DFT results

Compound, Symmetry, Case, Functional, Result
AgCd2GaTe4, I-42m, +1% biaxial strain in the (001) plane, MS1, volume 33 Å³/atom
intermetallic Mg2YPd4Al(11-20), "R-3m, #166", 11.3 Å film, PBEsol, density of states within about 0.2 eV of the Fermi level 0.477 states/eV per atom
Tl4AcNp3O12 (thallium actinium neptunium oxide), "C2/m, #12", -, r2SCAN+U, "electrons per atom (filled shells, Ac 5f) 0.5; band centre from the valence band top (filled shells, Ac 5f) -3.25 eV; electrons per atom (filled shells, Np 6d) 1.7; band centre from the valence band top (filled shells, Np 6d) -4.01 eV; electrons per atom (filled shells, Np 5f) 3.6; band centre from the valence band top (filled shells, Np 5f) -1.87 eV"
μ-Nb6Co7, "R-3m, #166", -, r2SCAN, rms displacement along one axis at 0 K (Nb) 0.036 Å; rms displacement along one axis at 0 K (Co) 0.039 Å
SrCaMgSbAs, "Cmc2_1, #36", "interstitial H atom (H_i), in the growth that favours it most", r2SCAN+rVV10 with HSE06 band edges, formation energy with Fermi level at valence band top (charge +1) 1.03 eV; formation energy with Fermi level at valence band top (charge -1) 2.13 eV
indium trichloride (InCl3), -, two-dimensional structure, HSE06, mean distance to the nearest neighbour 2.534 Å; height between the outermost atoms 2.882 Å; lattice constant a 6.511 Å; mean distance from the Cl site to its 2 nearest neighbours 2.534 Å
ordered Mg0.8Zn0.2O, "C2/m, #12", -, r2SCAN, electron mass (along b) 0.36 m_e; electron mass (at 7° from the normal to the ab plane) 0.36 m_e; electron mass (at 7° from a) 0.36 m_e
YSc2As3 (yttrium scandium arsenide), "Immm, #71", -, r2SCAN, field gradient Vzz (Y) -1.97 ×10²¹ V/m²; field gradient's asymmetry (Y) 0.08; field gradient Vzz (Sc) 0.74 ×10²¹ V/m²; field gradient's asymmetry (Sc) 0.00; quadrupole coupling size (Sc) 3.93 MHz; highest NQR line (Sc) 0.842 MHz